First-principles data

1L phosphorene contacted by Mo(111) by r²SCAN+rVV10 (remark: the sheet didn't stay whole) => unrelaxed work of separation 5.93 J/m², spacing 1.42 Å, work function of the contact 4.13 eV, change of vacuum level on adding the sheet 0.691 eV
D1a WNi4 by r²SCAN => net magnetic moment 0.00 μB/atom
YBiO2S (P3m1) by r²SCAN shifted to the HSE06 gap with spin–orbit coupling => onset of direct absorption at 1 per μm 2.95 eV, calculated onset above band gap 0.39 eV, onset of direct absorption at 10 per μm 3.05 eV, direct absorption at 589 nm 0.00 per μm, efficiency of an ideal solar cell 0.5 μm thick by direct absorption 4.4 %
W2MoS6 (P3m1, no. 156) by HSE06 with spin–orbit coupling => undoped conductivity over relaxation time (900 K) 0.0013 ×10¹⁸ per Ω m s
Li2(SH)(SeH) (Pmc21) by HSE06 => calculated band gap 4.14 eV
Ag2Cr2O7 (P-1, no. 2) by r²SCAN => bulk modulus 44 GPa
Fe2ReAl (P4/mmm, no. 123) by r²SCAN => largest atomic moment 2.47 μB, magnetisation 0.00 T, size of the spin polarisation at Fermi level 0.00 %, lead of parallel spins over the best other order -330 meV per magnetic atom
ZrPdAl (P-62m) by r²SCAN => plasma frequency 2.79 eV, rms Fermi velocity 4.22 ×10⁵ m/s, resistivity times mean free path 27.1 ×10⁻¹⁶ Ω m², lowest plasma frequency 1.10 eV, highest plasma frequency 4.57 eV, resistivity times mean free path along best axis 10.2 ×10⁻¹⁶ Ω m²